With r²SCAN+rVV10, we obtain for Nb₃ICl₇ (P3m1, #156) an exfoliation energy per unit area of 11.5 meV Å⁻², an E_exf of 42 meV/atom, an exfoliation energy relative to a lower-energy bulk stacking of 11.9 meV Å⁻² and a vacuum level difference between the two sides of the monolayer of 0.61 eV.
With r²SCAN+rVV10, we obtain for Al3Te4 (R-3m) an exfoliation energy per unit area of 17.0 meV Å⁻², an E_exf of 34 meV/atom, a monolayer DOS at EF of 0.20 per eV per atom, a monolayer WF of 4.80 eV and a monolayer thickness between outermost atomic centers of 9.91 Å.
Calculations on CsK₂O (P-1, #2) with r²SCAN+rVV10 yield an exfoliation energy per unit area of 15.8 meV Å⁻², an E_exf of 90 meV/atom, a monolayer DOS at EF of 0.60 per eV per atom, a monolayer WF of 2.25 eV and a monolayer thickness between outermost atomic centers of 3.42 Å.
With r²SCAN+rVV10, we obtain for Gd(NO₃)(OH)₂ (P2₁, #4) an exfoliation energy per unit area of 50.6 meV Å⁻², an E_exf of 65 meV/atom, an exfoliation energy E_exf with the layer frozen at its bulk geometry of 61.8 meV Å⁻² and an ionisation energy of the monolayer of 8.58 eV.